Calculations on TaRhAu₂ [I4̄m2, no. 119] with DFT (r2SCAN) yield an interband imaginary permittivity ε″ at 0.5 eV of 37, an interband imaginary permittivity ε″ at 0.75 eV of 26, an interband imaginary permittivity ε″ at 1 eV of 24, an interband imaginary permittivity ε″ at 1.25 eV of 28, an interband imaginary permittivity ε″ at 1.5 eV of 23 and an interband imaginary permittivity ε″ at 2 eV of 25. Calculations on Y₂Pd₄AlGe₃ [P4̄m2, no. 115] with DFT (r2SCAN) yield a CIELAB lightness L* of 77, an a* coordinate in CIELAB color space of 2, a colour coordinate b* of 11 and a chroma (C*ab) of 11. With r2SCAN+U, we obtain for Ba₇CuFe₆F₃₄ [C2/m, no. 12] an average QTAIM charge of Ba of 1.76 e, an average QTAIM charge of Cu of 1.45 e, an average QTAIM charge of Fe of 2.14 e and an average QTAIM charge of F of -0.78 e. With DFT (r2SCAN), we obtain for Ga₂SiF₆ [Fm3̄m, no. 225] a density of states effective mass for electrons of 1.4 m0, a 300 K effective density of conduction-band states NC of 4.3e+19 per cm³, an energy separation to the next conduction band of 0.94 eV, an effective hole mass of 1.6 m0, a density of states effective mass of holes of 5.6 m0 and a valence-band effective DOS at room temperature of 3.4e+20 per cm³. Calculations on BaSrBi₂S₅ [Cm, no. 8] ([100], [010] shear strain component = +3.6%) with hybrid DFT (HSE06) yield a theoretical band-gap energy of 2.00 eV. Calculations on YBr₂Cl [C2/m, no. 12] with r2SCAN+rVV10 yield a hole effective mass along [101] of 0.84 m0, a mh* at 3° from [101̄] of 4.7 m0 and a mh* (∥ b) of 5.0 m0. With DFT (r2SCAN), we obtain for Fe₃Co₄Ga [P4/mmm, no. 123] an E_form of -0.24 eV atom⁻¹. With r2SCAN+rVV10, we obtain for Im-3m W(110) on Pnma YAlO3(001) a shortest interfacial contact distance of 2.04 angstrom and an interfacial dipole of 1.80 eV. Calculations on a HfRh₃/4H-SiC (0001̄) stack with r2SCAN with HSE06 band edges (remark: this method failed its lab check) yield a Schottky barrier height for electrons of 1.46 eV and a Schottky barrier height for holes of 1.68 eV. Calculations on interstitial Be in HgBeSe2 [I-42d] with hybrid DFT (HSE06) (remark: further charges may be stable) yield a transition level ε(2+/+) measured from the VBM of 1.82 eV, a transition level ε(2+/+) measured down from the CBM of 0.04 eV, a transition level ε(+/0) measured from the VBM of 1.86 eV and a transition level ε(+/0) measured down from the CBM of 0.00 eV. Calculations on LaWN₃ [R3c, no. 161] with r2SCAN+D4 yield a net spin moment of 0.00 μB per atom. With r2SCAN+U, we obtain for the (111̄) face of CeNbO₄ [C2/c, no. 15] (O termination above Nb) a sphere-integrated magnetisation of the outermost cerium atoms of 0.94 Bohr magnetons.